First-principles data

## O12 Y4 Zr3 (space group P1), (10-2) surface plane, top layer 2 O, then 4 O, from the bulk band edges
DFT-HSE06 results
surface electron affinity: 1.4 eV